Simulation summary

With DFT-r2SCAN, we obtain for intermetallic RhPt5 in P-3m1 a unit cell volume of 180.6 Å³ and a number of formula units Z of 2.